With r²SCAN+DMFT at 600 K with a fixed double counting, paramagnetic, from the conductivity under 0.5 eV, we obtain for GeMn5Si2 (Amm2) a plasma energy of the conductivity under 0.5 eV by DMFT of 3.61 eV. Calculations on Mg3Rh2Sr4 (C2/m) with r2SCAN yield an elastic constant (C46) of -5.3 GPa. Calculations on Al4Ba6O15Sc2 (P2/c) with r2SCAN yield an energy above hull of 0.0 meV/atom, a cohesive energy of 6.18 eV/atom and a density of 5.19 g/cm³. With r²SCAN shifted to the HSE06 gap, we obtain for Au2CdF8 (P4/mcc) an onset of direct absorption at 1 per μm of 4.59 eV, a computed onset above band gap of 0.65 eV, an onset of direct absorption at 10 per μm of 6.22 eV, a direct absorption at 589 nm of 0.00 per μm and an efficiency of an ideal solar cell 0.5 μm thick by direct absorption of 0.0 %. Calculations on alpha-H2Mg (P42/mnm) with LAK yield a computed least direct gap of 5.47 eV. Calculations on Mn5HgS2Te4 (P3m1) with HSE06 (remark: not the ground state) yield a formation energy of -0.74 eV per atom. With r2SCAN, we obtain for Ba2PdPt4Ge3 (P-4m2) a states at the Fermi level of 0.51 per eV per atom. With HSE12, we obtain for MgGeP2 (I-42d) (+1% biaxial strain in the (001) plane) an onset of strong absorption (10 per μm) of 3.091 eV, a reflectance at 589 nm of 26.31 %, a refractive index at 589 nm of 3.106, an extinction coefficient at 589 nm of 0.000, a refractive index at 193 nm of 2.118 and an extinction coefficient at 193 nm of 2.528. With r²SCAN+U, we obtain for Cs3Tl2NpF9 (P-3m1) an energy above hull of 63 meV/atom and a density of 5.39 g/cm³. Calculations on a Sb-site vacancy in AlGa4Sb5 (R3m) (site 3a: 0 0 0.25) with r²SCAN+rVV10 with HSE06 band edges (remark: further charges may be stable) yield a transition level above valence band (+1/-1) of 0.26 eV, a transition level below conduction band (+1/-1) of 0.71 eV, a transition level above valence band (-1/-3) of 0.33 eV and a transition level below conduction band (-1/-3) of 0.63 eV. With r²SCAN+rVV10, we obtain for C15H14N4O6 (P-1) an energy above hull of 439 meV/atom, a cohesive energy of 4.85 eV/atom and a density of 1.61 g/cm³. With r2SCAN, we obtain for SSc2Se2 (C2/m) a volume of 23.2 Å³ per atom. Calculations on F7ScV (Cmcm) with r²SCAN+U yield a bulk modulus of 93 GPa. With r2SCAN, we obtain for rhombohedral Al3B4NdO12 (600 K) a frequency below which heat is carried (50%) of 117 cm-1 and a frequency below which heat is carried (90%) of 320 cm-1. Calculations on HfMgMn2 (Cm) with r2SCAN (remark: the magnetic order is undecided) yield a magnetic moment of 0.01 μB per atom. Calculations on BiSb2Sc3 (Cmcm) with Ziman's formula (on r²SCAN's electron-phonon coupling, with PBEsol's spin-orbit correction) yield a rise of the phonon-limited resistivity with temperature at 300 K in r2SCAN, with any correction for spin-orbit coupling of 0.368 % per K. With r2SCAN, we obtain for Nb6PdV (I4/mmm) a states at the Fermi level of 0.87 per eV per atom. Calculations on a (110) slab of antifluorite ORb2 (terminated by half a plane of ORb2 over ORb2) with r²SCAN+rVV10 yield an outer atoms move out from slab middle (Rb) of -0.04 Å and an outer atoms move out from slab middle (O) of -0.39 Å. Calculations on Fe3Pd (Pm-3n) with r2SCAN yield a shear modulus of 81 GPa and a Young's modulus of 210 GPa. With r²SCAN+rVV10, we obtain for C10H6Br2Cl2CuI2N2 (C2/c) a nearest neighbours (C–H) of 1.08 Å, a nearest neighbours (C–N) of 1.34 Å, a nearest neighbours (C–C) of 1.38 Å, a nearest neighbours (C–Br) of 1.88 Å, a nearest neighbours (Cu–N) of 2.00 Å and a nearest neighbours (C–I) of 2.09 Å. With r²SCAN+rVV10, we obtain for CrPS2Se2 (C2/m) a bulk over shear modulus of 1.91, a longitudinal sound speed of 3.66 km/s, a transverse sound speed of 2.03 km/s, a mean sound speed of 2.26 km/s, a Debye temperature of 241 K and a minimum lattice thermal conductivity of 0.55 W/(m K). With HSE06, we obtain for Cs3Ta2BiO9 (P-3m1) a volume of 14.3 Å³ per atom. With HSE06, we obtain for InMg2O6V (R3) (remark: doubtful: it includes the strain energy of another functional's geometry) a formation energy of -2.36 eV per atom. With r²SCAN with HSE06 band edges, we obtain for an O self-interstitial in Ga2Na8O7 (P21/c) a zero phonon line (hole capture at charge -1) of 2.61 eV and a classical barrier to nonradiative capture (hole capture at charge -1) of 0.01 eV. Calculations on Ca2O7Ru2 (Ima2) with r2SCAN yield a largest atomic moment of 1.49 μB, a magnetisation of 0.00 T and a lead of parallel spins over the best other order of -125 meV per magnetic atom. With r²SCAN + SOC, we obtain for n-type conduction in GeK2O6U (P42/m) (remark: The electrons are so heavy that they may hop rather than move in bands, which the calculation assumes) a highest power factor over relaxation time (300 K) of 0.14 ×10¹⁰ W/(m K² s), a highest power factor over relaxation time (600 K) of 0.077 ×10¹⁰ W/(m K² s) and a highest power factor over relaxation time (900 K) of 0.079 ×10¹⁰ W/(m K² s). Calculations on BiCaHfNi2Sb (P-4m2) with r2SCAN yield a magnetic moment of 0.00 μB per atom. Calculations on a (001) slab of CaCo4Sn6 (I-42m) (13.9-Å-thick slab) with BLYP yield a work function of 4.17 eV. With r2SCAN, we obtain for Au9In13Sr4 (P-6m2) a mean Bader basin volume (Sr) of 20.4 Å³, a mean Bader basin volume (Au) of 28.6 Å³ and a mean Bader basin volume (In) of 22.3 Å³. With r2SCAN, we obtain for ScNi2Al2Si (P3m1) a magnetic moment of 0.00 μB per atom. Calculations on Al2Cu5Fe (P4/mmm) with r2SCAN yield a permittivity at 633 nm (ε1) of -11 and a permittivity at 633 nm (ε2) of 12. With HSE06 + SOC, we obtain for AsCuGeS (R3m) a undoped Seebeck coefficient with scattering by density of states (300 K) of -680 μV/K, a undoped Seebeck coefficient with scattering by density of states (600 K) of -332 μV/K and a undoped Seebeck coefficient with scattering by density of states (900 K) of -222 μV/K.